DFT results

## CaHf$_8$S$_{16}$ [P$\bar{3}$m1]
r2SCAN+rVV10 results
layer strain when freed: 0.0 %
layer spacing in the crystal: 12.67 Å
shortest contact between layers: 3.63 Å